DFT results

| Formula | Symmetry | Theory | Remark | Energy of mixing from Rh and Cu in the Fm-3m structure [meV/atom] |
|---|---|---|---|---|
| Cu1 Rh1 | P4/mmm | WC | doubtful: it includes the strain energy of another functional's geometry | 159.8 |